crystal & symmetry & method & remark & result \\
\hline
triclinic Au2RuO6 & P-1, no. 2 & r2SCAN+rVV10 & - & magnetic moment per formula unit 0.00 μB \\
Lu3YN4 & R-3m & r2SCAN & - & net moment per formula unit 0.00 μB \\
HfPd2Zn2 & I4/mmm & PBEsol & - & net magnetic moment 0.00 μB per formula unit \\
Mn2Zr2CGe2 & I4/mmm & LDA+SOC & other calculations of this phase find no net moment & net moment per formula unit 1.82 μB \\
monoclinic NdTi5Sb & P2_1/m, no. 11 & r2SCAN & 4f moments left out & net magnetic moment 0.32 μB per formula unit \\
Na2HgS2 & I4/mmm & r2SCAN & - & total spin moment per formula unit 0.00 μB \\
rhombohedral Fe3Sn2 & R-3m, no. 166 & PBEsol & - & magnetic moment per formula unit 5.97 μB \\
hexagonal V2IrC & P6_3/mmc, no. 194 & r2SCAN & - & magnetic moment 0.00 μB/formula unit \\
monoclinic C28H18Br4CoF2N2O2 & C2, no. 5 & r2SCAN+rVV10 & - & total spin moment 3.00 μB/formula unit \\
rock-salt vanadium(III) nitride & Fm-3m, no. 225 & BEEF-vdW & in its own antiferromagnetic order & net magnetic moment 0.00 μB per formula unit \\
orthorhombic SrCa2Ir & Cmcm, no. 63 & r2SCAN & - & magnetic moment per formula unit 0.00 μB \\
orthorhombic Fe2CoPd & Pmma, no. 51 & MS2 & another spin order may be lower & net magnetic moment 7.99 μB per formula unit \\
hexagonal Hf9Mo4Co & P6_3/mmc, no. 194 & r2SCAN & - & net moment 0.00 μB/formula unit \\
Cr5AlC4 & P63/mmc & PBEsol & - & magnetic moment per formula unit 1.96 μB \\
cubic Sr3BiAs3 & P2_13, no. 198 & r2SCAN+rVV10 & - & magnetic moment per formula unit 0.00 μB \\
rhombohedral Ni2GeSi3 & R-3m, no. 166 & r2SCAN & - & net magnetic moment 0.00 μB per formula unit \\